DFT results

| crystal | space group | functional | result |
|---|---|---|---|
| La$_2$MgSr | Immm | DFT (r2SCAN) | interband ε2 (3 eV) 7.5; interband ε2 (5 eV) 2.6 |
| Co$_2$GaSr | R$\bar{3}$m | DFT (r2SCAN) | interband ε2 (0.5 eV) 3.9; interband ε2 (0.75 eV) 7.1; interband ε2 (1 eV) 12; interband ε2 (1.25 eV) 22; interband ε2 (1.5 eV) 22; interband ε2 (2 eV) 13 |
| BiInS2 | R-3m | r2SCAN+rVV10 | interband ε2 (3 eV) 7.9; interband ε2 (5 eV) 9.2 |
| AuLaSr | Cmcm | DFT (r2SCAN) | interband ε2 (0.5 eV) 75; interband ε2 (0.75 eV) 49; interband ε2 (1 eV) 32; interband ε2 (1.25 eV) 25; interband ε2 (1.5 eV) 23; interband ε2 (2 eV) 13 |